Computed values

crystal  symmetry  method  remark  result
Ti3SiO8  No. 10  SevenNet-l3i5 (machine-learned potential)  -  unit cell volume (12 atoms) 120.5 Å³
AlInNSb  No. 156  PBEsol  -  unit cell volume 85.41 Å³; number of formula units Z 1
β-Li2SO4  -  PBE  -  conventional cell volume 340.0 Å³; number of formula units Z 4
Nb2CN  No. 123  PET-OMAD-S (machine-learned potential)  -  volume of the conventional unit cell 42.99 Å³; number of atoms in the cell 4; volume per atom 10.75 Å³
FeAl2O3(AsO4)  Cm  r²SCAN+U  -  unit cell volume (22 atoms) 244.9 Å³
sulvanite (VCu3S4)  -  AM05  -  cell volume V 152.6 Å³; number of atoms in the cell 8
Al2Pt2La  No. 139  r2SCAN  -  unit cell volume 196.9 Å³; number of atoms in the cell 10; volume per atom 19.69 Å³
AuIn2AsTe2  C222  r²SCAN+rVV10  -  unit-cell volume (Z = 4) 756.5 Å³
Al2SbP  No. 115  HSE06  -  unit cell volume 98.30 Å³; number of formula units Z 1
Na3PO2S2  Pnma  r2SCAN  -  volume of the conventional unit cell 584.0 Å³; number of formula units Z 4
Al4CuNiCo2  No. 25  HISS  -  unit cell volume (Z = 1) 92.54 Å³; volume per atom 11.57 Å³
BiSb3Se4Te2  No. 6  PET-OMat-S+D3(BJ) (machine-learned potential)  -  unit cell volume (Z = 1) 286.9 Å³
IrTi5  No. 12  HISS  -  volume of the unit cell 193.6 Å³; number of atoms in the cell 12
NiO  No. 139  MACE-MPA-0 (machine-learned potential)  not the ground state  conventional cell volume 38.36 Å³; number of formula units Z 2
Al3NiRu2  No. 164  optB88-vdW  -  cell volume V (6 atoms) 78.46 Å³; volume per atom 13.08 Å³
BiLu2LaO6  No. 26  r2SCAN  -  unit cell volume (20 atoms) 291.0 Å³; volume per atom 14.55 Å³